Calculated properties

[HSE06] Al2Ga3N2P3 (100) surface (space group I-4m2), d_slab = 3.6 Å (remark: doubtful: the cells may differ in a second way, such as a distortion that only some of them made, so their differences needn't come from the stated change): calculated energy gap = 1.99 eV